DFT (r2SCAN) predicts that Lu2S3Th in P-3m1, trigonal has an E_above_hull of 0.0 meV/atom, a cohesive energy Ec of 5.98 eV/atom, a density of states at the Fermi energy of 0.42 per eV per atom, a band-structure Sommerfeld coefficient γ_band of 6.00 mJ/(mol K²), a density of 9.05 g cm⁻³ and an energy of formation including the spin-orbit interaction of -2.060 eV/atom. DFT (r2SCAN) predicts that Y2Co3Si in R-3m has an E_above_hull of 119 meV/atom, a cohesive energy Ec of 4.82 eV/atom, a density of states at the Fermi energy of 0.43 per eV per atom, a band-structure Sommerfeld coefficient γ_band of 6.12 mJ/(mol K²) and a density of 6.78 g cm⁻³. PET-OMAD-S (machine-learned potential) predicts that Al2BiSb in I-42d, tetragonal has a lowest zone-centre optic mode frequency (negative when imaginary) of 48.94 cm⁻¹, a mean coefficient of linear thermal expansion at room temperature of 5.190 ×10⁻⁶ K⁻¹, a macroscopic Grüneisen parameter at room temperature of 0.573, an isobaric heat capacity Cp at room temperature of 92.36 J/(mol K) and an absolute entropy at 298.15 K of 144.64 J/(mol K). DFT (r2SCAN) gives CuGaPt in P3m1, trigonal an E_above_hull of 102 meV/atom, a cohesive energy Ec of 4.51 eV/atom, a density of states at the Fermi energy of 0.26 per eV per atom, a band-structure Sommerfeld coefficient γ_band of 1.80 mJ/(mol K²), a density of 13.11 g cm⁻³ and an energy of formation including the spin-orbit interaction of -0.350 eV/atom. PBEsol+DMFT gives Hf2MgNi9 in P4/mmm, tetragonal (+2.4% biaxial strain in the (001) plane) an electronic specific heat coefficient of 44.05 mJ/(mol K²). DFT (r2SCAN) predicts that Pt2CrAl in P4/mmm has an E_above_hull of 61 meV/atom, a cohesive energy Ec of 5.34 eV/atom, a density of states at the Fermi energy of 0.26 per eV per atom, a band-structure Sommerfeld coefficient γ_band of 2.48 mJ/(mol K²), a density of 13.32 g cm⁻³ and an energy of formation including the spin-orbit interaction of -0.713 eV/atom. DFT (r2SCAN) gives TbRh2Ge2 in I4/mmm a CV at 50 K of 37.5 J/(mol K), a CV at 100 K of 80.0 J/(mol K), a CV at 200 K of 109.5 J/(mol K), a CV at 298 K of 117.5 J/(mol K), a CV at 600 K of 123.0 J/(mol K) and a CV at 1000 K of 124.0 J/(mol K). PBEsol+DMFT predicts that HfMgNiZn in F-43m, cubic has an electronic specific heat coefficient of 5.812 mJ/(mol K²). r2SCAN+U predicts that Ca2IrMnO6 in P2_1/c, monoclinic has an E_above_hull of 29 meV/atom, a density of states at the Fermi energy of 0.07 per eV per atom, a band-structure Sommerfeld coefficient γ_band of 1.6 mJ/(mol K²), a density of 6.21 g cm⁻³ and an energy of formation including the spin-orbit interaction of -2.258 eV/atom. DFT-PBEsol predicts that Mg2Ge2P3N in C2 has a mean coefficient of linear thermal expansion at room temperature of 3.401 ×10⁻⁶ K⁻¹, a macroscopic Grüneisen parameter at room temperature of 0.437, an isobaric heat capacity Cp at room temperature of 167.92 J/(mol K) and an absolute entropy at 298.15 K of 191.52 J/(mol K). DFT (r2SCAN) gives Y2RhCu2 in C2/m an E_above_hull of 60 meV/atom, a cohesive energy Ec of 4.73 eV/atom, a density of states at the Fermi energy of 0.50 per eV per atom, a band-structure Sommerfeld coefficient γ_band of 5.90 mJ/(mol K²) and a density of 6.90 g cm⁻³. DFT (r2SCAN) gives C2MoTi in R3m, rhombohedral a S_vib(50 K) of 0.8 J/(mol K), a S_vib(100 K) of 6.8 J/(mol K), a S_vib(200 K) of 28.4 J/(mol K), a S_vib(298 K) of 51.6 J/(mol K), a S_vib(600 K) of 107.6 J/(mol K) and a S_vib(1000 K) of 155.2 J/(mol K). r2SCAN+rVV10 predicts that a-Zr0.54Hf0.46O2 (remark: a learned potential made the glass) has a S_vib at room temperature of 2.35 k_B per atom and a ZPVE of 67.9 meV/atom. DFT (r2SCAN) gives Al0.9La0.1 amorphous alloy (remark: a learned potential made the glass) a DOS at EF of 0.41 per eV per atom and a Sommerfeld constant from the bare density of states of 1.18 ×10⁻⁴ k_B/K per atom. r2SCAN+U, harmonic predicts that Al2BeO6Ti in Pnma, orthorhombic has a ratio of upper to lower edge of the lowest phonon band gap (r2SCAN+U, 1 if no gap) of 1, a zero-point vibrational energy (ZPVE) calculated with r2SCAN+U of 92.7 meV/atom and a vibrational entropy at 298 K (r2SCAN+U) of 109 J/(mol K). DFT (r2SCAN) gives MgPdZn in Cmcm an E_above_hull of 21 meV/atom, a cohesive energy Ec of 2.95 eV/atom, a density of states at the Fermi energy of 0.24 per eV per atom, a band-structure Sommerfeld coefficient γ_band of 1.71 mJ/(mol K²) and a density of 7.13 g cm⁻³. PBEsol+DMFT predicts that InPd2 in Pnma, orthorhombic has an electronic specific heat coefficient of 2.907 mJ/(mol K²). DFT (r2SCAN) predicts that Ga6ScZr in P4/mmm, tetragonal has an E_above_hull of 11 meV/atom, a cohesive energy Ec of 3.85 eV/atom, a density of states at the Fermi energy of 0.29 per eV per atom, a band-structure Sommerfeld coefficient γ_band of 5.36 mJ/(mol K²) and a density of 6.78 g cm⁻³. DFT (r2SCAN) gives silver orthosilicate (Ag4SiO4) in P4_2/n, tetragonal a S_vib(50 K) of 50.4 J/(mol K), a S_vib(100 K) of 112.5 J/(mol K), a S_vib(200 K) of 201.6 J/(mol K), a S_vib(298 K) of 267.3 J/(mol K), a S_vib(600 K) of 403.2 J/(mol K) and a S_vib(1000 K) of 512.1 J/(mol K). r2SCAN+U+rVV10 predicts that Co(NH3)2Cl2 in C2/m has a S_vib(50 K) of 19 J/(mol K), a S_vib(100 K) of 62 J/(mol K), a S_vib(200 K) of 136 J/(mol K), a S_vib(298 K) of 191 J/(mol K), a S_vib(600 K) of 309 J/(mol K) and a S_vib(1000 K) of 410 J/(mol K). PET-MAD, harmonic, on a structure that the potential relaxed and DFT didn't gives CuSi2V in P4/nmm, tetragonal an edge ratio ν_high/ν_low of the lowest-lying vibrational band gap predicted by an ML potential (1 for a gapless spectrum) of 1, a zero-point vibrational energy (ZPVE) from a machine-learning interatomic potential of 48.6 meV/atom and a vibrational entropy at 298 K from a machine-learning potential of 91.6 J/(mol K). PBEsol+DMFT gives Co4Ir4RhTa3 in P2/m, monoclinic an electronic specific heat coefficient of 22.45 mJ/(mol K²). DFT (r2SCAN) predicts that Mn5NiPd6 in Immm, orthorhombic has an E_above_hull of 31 meV/atom, a cohesive energy Ec of 4.24 eV/atom, a density of states at the Fermi energy of 0.39 per eV per atom, a band-structure Sommerfeld coefficient γ_band of 10.9 mJ/(mol K²) and a density of 9.33 g cm⁻³. r2SCAN+rVV10 predicts that KTlAsSe3 in Pmmn has an E_above_hull of 38 meV/atom, a cohesive energy Ec of 2.97 eV/atom, a density of states at the Fermi energy of 0.08 per eV per atom, a band-structure Sommerfeld coefficient γ_band of 1.08 mJ/(mol K²), a density of 5.03 g cm⁻³ and an energy of formation including the spin-orbit interaction of -0.542 eV/atom.